CoPtNi2Al4 in I4/mmm by SevenNet-l3i5 (machine-learned potential) -> unit-cell volume 203.6 Å³, number of formula units Z 2